First-principles data

r2SCAN+rVV10 run on TiCr2Te2S4 (Cm, monoclinic) (remark: another spin order may be lower) finished: net magnetic moment per formula unit = 4.99 μB